Calculated properties

When Mo2Co2Al [No. 71] is calculated with EAM (force field), the unit cell volume (Z = 2) is 144.2 Å³.

We ran r²SCAN on RbBaAs [No. 194] and found that its cell volume (6 atoms) is 208.9 Å³.

When 3R-MoSe2 [No. 160] is calculated with GFN1-xTB (tight binding) (remark: doubtful: it relaxed to a cell whose proportions differ from the given one's by over 8%), the unit cell volume (hexagonal axes) is 181.6 Å³, the number of atoms in the cell is 9 and the volume per atom is 20.18 Å³.

We ran LDA on Ni2TlS2 [No. 139] and found that its unit cell volume is 167.6 Å³ and its number of atoms in the cell is 10.

When spinel CdGa2O4 [Fd-3m] is calculated with SevenNet-0 (machine-learned potential), the cell volume V (56 atoms) is 668.9 Å³.

When GaSb24As7S48 [No. 8] is calculated with r²SCAN+D4, the unit-cell volume is 3942 Å³ and the number of atoms in the cell is 160.

When La4As3 [No. 220] is calculated with r²SCAN, the cell volume V (28 atoms) is 785.1 Å³.

We ran EAM (force field) on Au2Cu [No. 139] and found that its unit cell volume (Z = 2) is 89.36 Å³.

We ran PBEsol on LuIr3B2 [No. 191] and found that its volume of the unit cell (Z = 1) is 78.12 Å³.

When ordered AlSb0.5As0.5 [No. 122] is calculated with r²SCAN+rVV10, the unit cell volume (16 atoms) is 412.2 Å³ and the volume per atom is 25.76 Å³.

We ran r²SCAN on MoMnAs2 [No. 31] and found that its conventional cell volume is 128.9 Å³, its number of atoms in the cell is 8 and its volume per atom is 16.11 Å³.

We ran r²SCAN on Ti7Cd3C4 [R-3m] and found that its unit cell volume (hexagonal axes, 42 atoms) is 596.4 Å³.

When Na3BiO4 [No. 13] is calculated with r²SCAN+rVV10, the unit cell volume (16 atoms) is 204.2 Å³ and the volume per atom is 12.76 Å³.

We ran OFR2 on Hf2Zn [No. 139] and found that its unit cell volume is 114.3 Å³ and its number of atoms in the cell is 6.

We ran r²SCAN+rVV10 on MnPd3PtZn3 [No. 47] and found that its unit-cell volume is 112.3 Å³, its number of atoms in the cell is 8 and its volume per atom is 14.04 Å³.

We ran PBE on WCrN2 [No. 156] and found that its unit cell volume (Z = 1) is 44.92 Å³.

We ran PBE+D3(BJ) on PbTiCl6 [R3] and found that its volume of the conventional unit cell (hexagonal axes, Z = 3) is 657.2 Å³.

We ran SevenNet-l3i5 (machine-learned potential) on ordered Mg0.5Zn0.5Te [No. 31] and found that its unit-cell volume (8 atoms) is 256.7 Å³.

We ran r²SCAN on Li2SO4 [No. 122] and found that its unit cell volume (28 atoms) is 294.3 Å³.

We ran HSE06 on CaGe2Zn2 [No. 139] and found that its cell volume (10 atoms) is 196.3 Å³.

We ran PBEsol on YLuC3N6 [No. 146] and found that its unit-cell volume (hexagonal axes, Z = 3) is 510.7 Å³.

We ran SCAN on Mo3CrCN3 [Pm] and found that its unit cell volume (Z = 1) is 77.00 Å³.

When Co2AgGe4 [No. 166] is calculated with PBEsol, the unit-cell volume (hexagonal axes, 21 atoms) is 322.0 Å³.

When K2BiRuO6 [No. 225] is calculated with r²SCAN (remark: doubtful), the volume of the unit cell (40 atoms) is 585.6 Å³.

When SrIn4As2 [No. 12] is calculated with PBEsol, the unit-cell volume is 364.3 Å³ and the number of atoms in the cell is 14.

We ran r²SCAN on In2Sc2Ni [No. 69] (remark: doubtful: the k-mesh, or the interpolation on it, may be too coarse) and found that its unit cell volume (Z = 4) is 406.3 Å³.

When Tb2O(SeO3)2 [No. 138] is calculated with r²SCAN, the cell volume V is 586.1 Å³ and the number of atoms in the cell is 44.

When CsNa2PrSb2O6 [P-3] is calculated with r²SCAN+rVV10, the conventional cell volume is 235.2 Å³, the number of atoms in the cell is 12 and the volume per atom is 19.60 Å³.

We ran HSE12s+SOC on HfBi2 [P4/nmm] and found that its conventional cell volume is 160.7 Å³ and its number of formula units Z is 2.

We ran LDA on La5YO9 [No. 156] and found that its cell volume V is 227.3 Å³, its number of formula units Z is 1 and its volume per atom is 15.16 Å³.

We ran PBEsol on Cs2SrMnBr6 [Fm-3m] and found that its volume of the unit cell (40 atoms) is 1393 Å³ and its volume per atom is 34.82 Å³.

When Sr2YTaO6 [No. 225] is calculated with r²SCAN, the volume of the conventional unit cell (40 atoms) is 580.8 Å³ and the volume per atom is 14.52 Å³.